Simulation summary

Q: What does r²SCAN+rVV10 give for Sc2Zr2BiSb (I4mm, No. 107)?
A: The cell volume (12 atoms) is 280.4 Å³.